First-principles data

r²SCAN predicts that AlPt₁₂Mn₃ [P4/mmm, tetragonal] has a states at the Fermi level of 0.73 per eV per atom. r²SCAN predicts that PtNb₁₄Ta [Cmmm, orthorhombic] has a states at the Fermi level of 1.04 per eV per atom. r²SCAN+rVV10 gives Cs₂Se₂Cl [C2/m, monoclinic] a states at the Fermi level of 0.018 per eV per atom. r²SCAN gives Au₃Pd₇Sc₂ [Fmmm, orthorhombic] a states at the Fermi level of 0.31 per eV per atom. r²SCAN predicts that Co₂Ta₂Mg [P4/mbm, tetragonal] has a states at the Fermi level of 0.36 per eV per atom. r²SCAN predicts that Zn₃CoLa₄ [P4/mmm, tetragonal] has a states at the Fermi level of 0.80 per eV per atom. r²SCAN gives Ca3AgAu3 [Imm2] a states at the Fermi level of 0.43 per eV per atom. r²SCAN gives Zn₄Pd₄Ti₃ [Immm, orthorhombic] a states at the Fermi level of 0.23 per eV per atom. r²SCAN gives Cu5Au6Ge [Cmmm] a states at the Fermi level of 0.31 per eV per atom. r²SCAN gives FeMnZr [Imma, orthorhombic] a states at the Fermi level of 0.76 per eV per atom. r²SCAN gives Fe₅Si₃ [Im3̄m, cubic] a states at the Fermi level of 0.44 per eV per atom. r²SCAN predicts that RhLa [P6₃/mmc, hexagonal] has a states at the Fermi level of 0.32 per eV per atom. r²SCAN predicts that MgScNb2N4 [P2/m] has a states at the Fermi level of 0.39 per eV per atom. r²SCAN predicts that PtY₄Se₃ [Cmmm, orthorhombic] has a states at the Fermi level of 0.51 per eV per atom. r²SCAN predicts that PtTi₁₀Sb₅ [I422, tetragonal] has a states at the Fermi level of 0.62 per eV per atom. r²SCAN gives CuPd₆W [P4/mmm, tetragonal] a states at the Fermi level of 0.45 per eV per atom. r²SCAN gives Mg₂Ca₄Sr [Cmmm, orthorhombic] a states at the Fermi level of 1.14 per eV per atom. r²SCAN gives Ti₄C₃ [C2/m, monoclinic] a states at the Fermi level of 0.37 per eV per atom. r²SCAN predicts that Ba5Pd2Ag [I4/mcm] has a states at the Fermi level of 0.66 per eV per atom. r²SCAN predicts that Mn2TaAl [Fm-3m] has a states at the Fermi level of 0.55 per eV per atom. r²SCAN predicts that CuAu6Ga2 [C2/m] has a states at the Fermi level of 0.29 per eV per atom. r²SCAN gives Ni₂TaZr₃ [Fmm2, orthorhombic] a states at the Fermi level of 0.81 per eV per atom. r²SCAN gives Fe₂MoTa₃ [P4/mmm, tetragonal] a states at the Fermi level of 0.66 per eV per atom. r²SCAN gives Nb₈N [P4₂/mnm, tetragonal] a states at the Fermi level of 0.82 per eV per atom. r²SCAN gives RhCoHfMg [F4̄3m, cubic] a states at the Fermi level of 0.37 per eV per atom. r²SCAN predicts that BiGa₂Pt₂ [I4/mmm, tetragonal] has a states at the Fermi level of 0.41 per eV per atom. r²SCAN predicts that CoHfAs₂ [P4/nmm, tetragonal] has a states at the Fermi level of 0.31 per eV per atom. r²SCAN predicts that Hf2V3Mo [R-3m] has a states at the Fermi level of 1.30 per eV per atom. r²SCAN gives Ir₃S₈ [R3̄, rhombohedral] a states at the Fermi level of 0.052 per eV per atom. r²SCAN gives Pd₁₂La₂Si₇ [P3̄, trigonal] a states at the Fermi level of 0.33 per eV per atom. r²SCAN predicts that W₃Ta₂ [P4/mmm, tetragonal] has a states at the Fermi level of 0.52 per eV per atom. r²SCAN gives ZnNi₂ [C2/m, monoclinic] a states at the Fermi level of 0.65 per eV per atom.